hafnon (hafnium silicate), N-P pair (N_{O}–P_{Si})
functional: HSE06
magnetic moment (q = +2): 0 Bohr magnetons
magnetic moment (q = +1): 1 Bohr magnetons
magnetic moment (q = 0): 0 Bohr magnetons
magnetic moment (q = -2): 0 Bohr magnetons

4H-SiC in P63mc, B on Si's site next to S on C's site
functional: HSE06
magnetic moment (q = +1): 0 Bohr magnetons
magnetic moment (q = 0): 1 Bohr magnetons

rhombohedral perovskite lanthanum aluminate, Si-vacancy pair (Si_{Al}–V_{La})
functional: HSE06
remark: the host may rearrange around Si_Al–v_La(+2); a lower state of Si_Al–v_La(+2) may be missing
magnetic moment (q = +2): 2 Bohr magnetons

wurtzite GaN in P63mc, Sn on Ga's site next to interstitial N
functional: HSE06
magnetic moment (q = +2): 2 Bohr magnetons
magnetic moment (q = +1): 1 Bohr magnetons
magnetic moment (q = 0): 0 Bohr magnetons